First-principles data

Cu2ZnGeTeS3 (Cm) | r2SCAN | mean electronic permittivity: 9.70
CdZnO₂ (P3m1) | r2SCAN | mean electronic permittivity: 6.04